monoclinic KPrSiS4 (P21) (T = 300 K) was studied in r2SCAN+rVV10, where its frequency below which heat is carried (50%) equals 32 cm-1 and its frequency below which heat is carried (90%) equals 173 cm-1.
cubic TiIrZnAl (F-43m) (T = 300 K) was studied in r²SCAN, where its frequency below which heat is carried (50%) equals 75 cm-1 and its frequency below which heat is carried (90%) equals 152 cm-1.
cubic CoAsS (cobalt arsenide sulfide) (P213) (T = 300 K) was studied in r²SCAN, where its frequency below which heat is carried (50%) equals 106 cm-1 and its frequency below which heat is carried (90%) equals 181 cm-1.
alpha-titanium nitride bromide (T = 300 K) was studied in r2SCAN+rVV10, where its frequency below which heat is carried (50%) equals 70 cm-1 and its frequency below which heat is carried (90%) equals 367 cm-1.